## CF-type CaAl₂O₄
r²SCAN0 results
computed band gap: 7.94 eV

## C₁₄H₄Cl₂N₂O₆ in P2₁/c
HSE06 hybrid DFT results
computed band gap: 3.16 eV

## SrAlF₅ in C2/c
r2SCAN meta-GGA results
computed band gap: 7.88 eV

## MgSc₂O₄ in Fd3̄m
an optimally tuned hybrid results
computed band gap: 6.80 eV

## half-Heusler ScRhTe
HSE06 hybrid DFT results
computed band gap: 1.07 eV

## ordered Cs₀.₅Li₀.₅Cl in P4/nmm
PBE0 results
computed band gap: 7.10 eV

## Pb₃Sb₂S₄Te₂ in R3̄m
DFT-LDA results
computed band gap: 0.00 eV

## CO2-III in Cmce, +2.25% biaxial strain in the (010) plane
rVV10 results
computed band gap: 6.24 eV

## C₈H₁₂O₆P₂ in P2₁/c
HSE06 hybrid DFT results
computed band gap: 5.51 eV

## NaCaScSe₃ in C2/m
HSE06 hybrid DFT results
computed band gap: 2.44 eV

## SrCd₂Sn₂ in I4/mmm, with the lattice vectors of SrCd₂Ge₂
MS-B86bl results
computed band gap: 0.00 eV

## MgTcCN in R3m
r2SCAN meta-GGA results
computed band gap: 0.39 eV